Simulation summary

hexagonal H$_{2}$CdO$_{2}$ | PBEsol+D3(BJ) | unit cell volume 46.22 Å³ | number of atoms in the cell 5 | volume per atom 9.243 Å³
Si2S3O [C2] | MACE-MPA-0+D3(BJ) (machine-learned potential) | unit cell volume 241.4 Å³ | number of atoms in the cell 12
Cu$_{4}$Hg$_{2}$Si$_{2}$Te$_{7}$S [P1] | HSE | unit cell volume 435.4 Å³ | number of formula units Z 1 | volume per atom 27.21 Å³
HfZrB$_{4}$ [P6/mmm] | r²SCAN | unit cell volume 60.48 Å³ | number of atoms in the cell 6